DFT results

r2SCAN+rVV10 with HSE06 band edges run on WOF4 in I4, O vacancy, in the growth that favours it most (remark: further charges may be stable) finished: energy of formation for net charge +2 with the electron chemical potential at the VBM = -6.89 eV, energy of formation for net charge +1 with the electron chemical potential at the VBM = -3.72 eV